Calculated properties

Ag4Au7Zn (P-1) was studied in DFT-r2SCAN, where its distance to the convex hull equals 66 meV atom⁻¹, its E_coh per atom equals 3.11 eV/atom, its total density of states (TDOS) at EF equals 0.27 per eV per atom, its bare Sommerfeld coefficient equals 7.6 mJ/(mol K²), its theoretical density equals 14.54 g/cm^3 and its formation energy E_f calculated with spin–orbit coupling (SOC) equals -0.035 eV/atom.

TiNi9In2 (P4/mmm) was studied in DFT-r2SCAN, where its distance to the convex hull equals 42 meV atom⁻¹, its E_coh per atom equals 4.47 eV/atom, its total density of states (TDOS) at EF equals 0.79 per eV per atom, its bare Sommerfeld coefficient equals 22.4 mJ/(mol K²) and its theoretical density equals 9.14 g/cm^3.

Ti5VFe4 (P4/mmm) was studied in DFT-r2SCAN, where its distance to the convex hull equals 9 meV atom⁻¹, its E_coh per atom equals 4.85 eV/atom, its total density of states (TDOS) at EF equals 0.46 per eV per atom, its bare Sommerfeld coefficient equals 10.7 mJ/(mol K²) and its theoretical density equals 6.42 g/cm^3.

Within DFT-r2SCAN, Sr3Zn3Al8 (Immm) is found to have a distance to the convex hull of 119 meV atom⁻¹, an E_coh per atom of 2.95 eV/atom, a total density of states (TDOS) at EF of 0.37 per eV per atom, a bare Sommerfeld coefficient of 12.2 mJ/(mol K²) and a theoretical density of 3.76 g/cm^3.